Simulation summary

Formula, Symmetry, Method, Result
RaSrMg2S4, Cm, r2SCAN+rVV10, unit-cell volume (Z = 2) 408.5 Å³
SrMn2NAs, Cmcm, PBEsol, unit-cell volume 298.6 Å³; number of atoms in the cell 20
rhombohedral Ca2PdZn16, R3m, r²SCAN, unit-cell volume (hexagonal axes) 898.9 Å³; number of formula units Z 3; volume per atom 15.77 Å³
orthorhombic Mg2ZnO3, Cmc21, r²SCAN, unit-cell volume 283.0 Å³; number of atoms in the cell 24; volume per atom 11.79 Å³
L12 HfPt3, Pm-3m, SG4, unit-cell volume 62.98 Å³; number of formula units Z 1; volume per atom 15.74 Å³
rhombohedral Li5Nb5W3O24, R3, r²SCAN, "unit-cell volume (hexagonal axes, Z = 3) 1259 Å³"
NiAs-type CuSn, -, PET-OMAD-S (machine-learned potential), unit-cell volume (4 atoms) 72.99 Å³
MgAlVO4, Imma, r2SCAN+U, unit-cell volume 282.8 Å³; number of formula units Z 4; volume per atom 10.10 Å³
monoclinic HfSe2S, P21/m, r2SCAN+rVV10, unit-cell volume 178.3 Å³; number of atoms in the cell 8; volume per atom 22.29 Å³
orthorhombic Dy2AlS, Cmcm, r²SCAN, unit-cell volume 364.2 Å³; number of formula units Z 4; volume per atom 22.76 Å³
orthorhombic MnIrCoSi, Imm2, r²SCAN, unit-cell volume 98.86 Å³; number of formula units Z 2
orthorhombic YSnGe, Cmcm, rev-vdW-DF2, unit-cell volume 282.6 Å³; number of atoms in the cell 12; volume per atom 23.55 Å³
Nb2Mo2O11, C2/m, r²SCAN, unit-cell volume 489.9 Å³; number of formula units Z 2; volume per atom 16.33 Å³
tetragonal Au2HgSiTe4, I-42m, r2SCAN+D4, unit-cell volume 488.4 Å³; number of atoms in the cell 16
monoclinic PdP6H12O4, C2/m, rev-vdW-DF2, unit-cell volume (Z = 2) 604.5 Å³; volume per atom 13.14 Å³
monoclinic SrLa2MnO6, P21/m, HSE06, unit-cell volume (40 atoms) 539.6 Å³; volume per atom 13.49 Å³
ScGaAl2O6, C2/c, r²SCAN, unit-cell volume 424.8 Å³; number of formula units Z 4
beta-SiC, -, LDA, unit-cell volume 81.74 Å³; number of atoms in the cell 8
NaTl-type LiCd, -, rVV10, unit-cell volume 309.2 Å³; number of atoms in the cell 16
trigonal Si3C, P3m1, PBEsol, unit-cell volume (Z = 1) 57.90 Å³
delafossite AgAlO2, R-3m, MACE-MPA-0+D3(BJ) (machine-learned potential), unit-cell volume (hexagonal axes) 134.9 Å³; number of atoms in the cell 12
cubic GaB3P4, P-43m, SevenNet-0 (machine-learned potential), unit-cell volume 108.3 Å³; number of formula units Z 1
tetragonal Ag2AlSnS4, I-4, r²SCAN, unit-cell volume 380.5 Å³; number of atoms in the cell 16
rhombohedral SiAs, R3m, HSE06+D3(BJ), "unit-cell volume (hexagonal axes, 12 atoms) 256.3 Å³"
monoclinic LuScSi2O7, C2, PBEsol, unit-cell volume 262.4 Å³; number of atoms in the cell 22
triclinic Zr3SbO8, P1, r²SCAN, unit-cell volume 606.7 Å³; number of atoms in the cell 48
tetragonal BaScO2F, P4/mmm, LDA, unit-cell volume 68.84 Å³; number of formula units Z 1
orthorhombic RhCo3Ni2, Amm2, PBEsol, unit-cell volume 132.7 Å³; number of atoms in the cell 12; volume per atom 11.06 Å³
monoclinic ZrPt2Se5Te, Cm, optB88-vdW, unit-cell volume 452.7 Å³; number of formula units Z 2
A-La2O3, -, LDA, unit-cell volume (Z = 1) 77.72 Å³
rhombohedral NbPdS2, R-3m, PET-OMat-S (machine-learned potential), unit-cell volume (hexagonal axes) 217.7 Å³; number of formula units Z 3
Nb6AlBi, Pm-3, PBEsol, unit-cell volume (8 atoms) 143.2 Å³